r²SCANh run on monoclinic BrCd2PS2Zn2 (P21) finished: total spin moment = 0.00 μB/formula unit
r²SCAN+U run on rhombohedral manganese sesquioxide (Mn2O3) (R-3) finished: total magnetic moment = 0.00 μB/formula unit
r2SCAN meta-GGA run on Au2HfIn (Fm-3m) finished: net magnetic moment = 0.00 μB per formula unit
HISS run on trigonal S7TeVW3 (P3m1) (remark: another spin order may be lower) finished: magnetic moment = 1.03 μB per formula unit
DFT-LDA run on Ba2FeTaO6 (Fm-3m) (remark: not the ground state) finished: magnetic moment per formula unit = 4.83 μB
r²SCAN+rVV10 run on orthorhombic HfO7RuTa (Immm) finished: total spin moment per formula unit = 1.0 μB
r2SCAN meta-GGA run on tetragonal B2La3N3Ni2 (I4/mmm) finished: magnetic moment per formula unit = 0.00 μB
r2SCAN meta-GGA run on takedaite (tricalcium diborate) finished: net magnetic moment = 0.00 μB/formula unit
r²SCAN+rVV10 run on triclinic IrSbSe4 (P-1) finished: magnetic moment = 0.00 μB/formula unit
r2SCAN meta-GGA run on hexagonal B42BaMg30 (P-62m) finished: total magnetic moment = 0.00 μB per formula unit
r2SCAN meta-GGA run on triclinic CuOSc (P-1) finished: magnetic moment = 0.00 μB per formula unit
r²SCAN+D4 run on triclinic Cl5OPS (P-1) finished: magnetic moment = 0.00 μB/formula unit